According to PBEsol, Na3Mg3Zr7NbN14 in R3 has a ρ of 5.46 g/cm3 and a formation energy ΔE$_{cp}$ relative to the most competing phases of 51 meV atom⁻¹. At the r2SCAN+rVV10 level, Ge$_3$Te$_4$ in R-3m shows a ρ of 6.32 g/cm3, a formation energy ΔE$_{cp}$ relative to the most competing phases of 29 meV atom⁻¹, an E$_{coh}$ per atom of 3.18 eV per atom and a D(E$_F$) of 0.62 per eV per atom. According to r²SCAN, Zn10Sn3O13 in P-3m1 has a ρ of 5.24 g/cm3, a formation energy ΔE$_{cp}$ relative to the most competing phases of 44 meV atom⁻¹ and an E$_{coh}$ per atom of 3.90 eV per atom. According to r²SCAN, B3AlN4 in Amm2 has a ρ of 3.404 g/cm3, an average nearest-neighbor distance of 1.601 Å, an a of 2.690 Å, a b lattice parameter of 5.419 Å, a lattice constant c of 7.726 Å and a N-site bond length averaged over the 4 nearest neighbours of 1.662 Å. At the r²SCAN level, Li3Ni7P4 in C2/m shows a ρ of 5.60 g/cm3, a formation energy ΔE$_{cp}$ relative to the most competing phases of 26 meV atom⁻¹, an E$_{coh}$ per atom of 4.22 eV per atom and a D(E$_F$) of 0.42 per eV per atom. At the r2SCAN+U level, O$_5$PaV in C2/c shows a ρ of 5.03 g/cm3 and a formation energy ΔE$_{cp}$ relative to the most competing phases of -12 meV atom⁻¹. At the r²SCAN level, Y2ScNi3Si3 in P-6m2 shows a ρ of 5.30 g/cm3, an E$_{coh}$ per atom of 5.31 eV per atom and a D(E$_F$) of 0.50 per eV per atom. According to r²SCAN, amorphous Fe71B22Zr7 (remark: a learned potential made the glass) has a mass density of 7.25 g/cm3. According to r2SCAN+rVV10, AuCrSnTe5 in Cmmm has a ρ of 7.77 g/cm3, a formation energy ΔE$_{cp}$ relative to the most competing phases of 171 meV atom⁻¹, an E$_{coh}$ per atom of 3.03 eV per atom and a D(E$_F$) of 0.45 per eV per atom. At the r2SCAN+rVV10 level, Al-Ti-La-O glass (cation ratio Al:Ti:La = 35:35:30) (remark: a learned potential made the glass) shows a mass density of 4.542 g/cm3, an elastic modulus (E) of 100.899 GPa, an average cation CN of 5.626, a mean bond length of 2.121 Å and an energy of formation from the elements of -3.452 eV per atom. At the r²SCAN level, glassy iron-titanium-zirconium (67 at.% Fe, 19 at.% Ti and 14 at.% Zr) (remark: a learned potential made the glass; some cells are partly ordered) shows a mass density of 6.89 g/cm3. According to r2SCAN+rVV10, O$_4$Sr$_2$Tc in I4/mmm has a ρ of 5.79 g/cm3, a formation energy ΔE$_{cp}$ relative to the most competing phases of -18 meV atom⁻¹ and an E$_{coh}$ per atom of 5.81 eV per atom. At the r²SCAN level, Ag$_5$Co$_2$La$_4$ in P2/m shows a ρ of 7.64 g/cm3. At the r²SCAN level, CaCoH3 in Pm-3m shows a ρ of 3.87 g/cm3, a formation energy ΔE$_{cp}$ relative to the most competing phases of 2 meV atom⁻¹ and an E$_{coh}$ per atom of 3.28 eV per atom. At the r2SCAN+rVV10 level, Al$_3$CdLiP$_4$ in P-4m2 shows a ρ of 3.05 g/cm3, a formation energy ΔE$_{cp}$ relative to the most competing phases of 64 meV atom⁻¹ and an E$_{coh}$ per atom of 3.76 eV per atom. At the r²SCAN level, NO$_3$Ti$_3$ in Pm-3m shows a ρ of 4.91 g/cm3, an E$_{coh}$ per atom of 6.73 eV per atom and a D(E$_F$) of 0.33 per eV per atom. At the r²SCAN level, Fe$_4$ScY in F-43m shows a ρ of 6.33 g/cm3. At the r²SCAN level, AgLi$_3$Ni$_4$Sc$_8$ in I4/mmm shows a ρ of 4.107 g/cm3, an average nearest-neighbor distance of 2.789 Å, an a of 6.382 Å, a lattice constant c of 14.36 Å and an Ag-site bond length averaged over the 14 nearest neighbours of 3.176 Å. According to r2SCAN+rVV10, AgAs$_2$Cd$_2$S$_6$Tl in I-42m has a ρ of 5.03 g/cm3 and an E$_{coh}$ per atom of 3.15 eV per atom. At the r²SCAN level, cristobalite-type boron phosphate shows a ρ of 2.79 g/cm3, a formation energy ΔE$_{cp}$ relative to the most competing phases of -185 meV atom⁻¹ and an E$_{coh}$ per atom of 5.97 eV per atom. As measured, it has a density of 2.804 g/cm³ (tetragonal, X-ray density, grown by chemical transport). According to HSE06+D3, Mo$_{13}$PdS$_{26}$ in R3 has a ρ of 5.37 g/cm3 and a formation energy ΔE$_{cp}$ relative to the most competing phases of 37 meV atom⁻¹. At the r2SCAN+rVV10 level, S$_7$Tb$_5$ in C2/m shows a ρ of 6.18 g/cm3, a formation energy ΔE$_{cp}$ relative to the most competing phases of 5 meV atom⁻¹ and a D(E$_F$) of 0.11 per eV per atom. According to r2SCAN+rVV10, stannite Cu$_2$HgSiTe$_4$ in I-42m has a ρ of 6.53 g/cm3, a formation energy ΔE$_{cp}$ relative to the most competing phases of 0 meV atom⁻¹ and an E$_{coh}$ per atom of 3.11 eV per atom. Measurements on Cu2HgSiTe4 (I-42m) find a density of 6.551 g/cm³ (stannite, 300 K, X-ray). According to r2SCAN+rVV10, In2Se5 in Cc has a ρ of 5.35 g/cm3, a formation energy ΔE$_{cp}$ relative to the most competing phases of 19 meV atom⁻¹ and an E$_{coh}$ per atom of 3.15 eV per atom.